{"compound": "HfFe5", "space_group": "No. 10", "method": "PBEsol", "remark": "doubtful: it relaxed to a cell whose proportions differ from the given one's by over 8%", "volume of the unit cell (6 atoms) [Å³]": 73.73}
{"compound": "TaMnIr2", "space_group": "No. 123", "method": "PET-OMat-S (machine-learned potential)", "volume of the unit cell [Å³]": 58.87, "number of atoms in the cell": 4, "volume per atom [Å³]": 14.72}
{"compound": "Nb3Rh", "space_group": "No. 223", "method": "r2SCAN", "unit cell volume [Å³]": 136.4, "number of atoms in the cell": 8}
{"compound": "La2SH4", "space_group": "R-3m", "method": "r²SCAN+SOC", "volume of the unit cell (hexagonal axes, Z = 3) [Å³]": 308.8}
{"compound": "Ca2CdSeS2", "space_group": "No. 63", "method": "r²SCAN+rVV10", "unit cell volume [Å³]": 657.8, "number of formula units Z": 4}
{"compound": "SeO2", "space_group": "No. 15", "method": "PET-OMat-S+D3(BJ) (machine-learned potential)", "unit cell volume [Å³]": 187.1, "number of formula units Z": 4}
{"compound": "ZrZn2", "space_group": "No. 191", "method": "r2SCAN", "cell volume V [Å³]": 51.06, "number of formula units Z": 1}
{"compound": "Na2YBiTe3Se", "space_group": "No. 6", "method": "r²SCAN+D3(BJ)-ATM", "volume of the unit cell (8 atoms) [Å³]": 242.4}
{"compound": "TaNb3C3", "space_group": "R3m", "method": "HSE06", "cell volume (hexagonal axes, 21 atoms) [Å³]": 257.3, "volume per atom [Å³]": 12.25}
{"compound": "LaNi2Si", "space_group": "No. 59", "method": "HSE06", "cell volume V [Å³]": 138.8, "number of formula units Z": 2}
{"compound": "YCo2Ge2", "space_group": "I4/mmm", "method": "r2SCAN", "unit cell volume (Z = 2) [Å³]": 155.2}
{"compound": "ZnSe", "space_group": "Fm-3m", "method": "PBEsol+D3(BJ)", "conventional cell volume [Å³]": 140.8, "number of atoms in the cell": 8}
{"compound": "YIr2O6", "space_group": "P-31m", "method": "r2SCAN", "cell volume (9 atoms) [Å³]": 112.1, "volume per atom [Å³]": 12.46}
{"compound": "AgCuGa2O4", "space_group": "P-6m2", "method": "PBEsol+U", "cell volume V [Å³]": 91.27, "number of atoms in the cell": 8, "volume per atom [Å³]": 11.41}
{"compound": "CrS", "space_group": "Fm-3m", "method": "r²SCAN+rVV10", "conventional cell volume (Z = 4) [Å³]": 127.3}
{"compound": "Be15Cr6Cu8", "space_group": "Fm-3m", "method": "PBE", "cell volume V (116 atoms) [Å³]": 1126}